Calculations on potassium silver lead oxide (K3AgPb2O6) (space group C2/m) with DFT (r2SCAN) yield an atomic volume of 15.6 Å³/atom. With PET-MAD-S 1.6 (machine-learned potential), we obtain for AgAuCu4 intermetallic (space group C2/m) an atomic volume of 13.6 Å³/atom.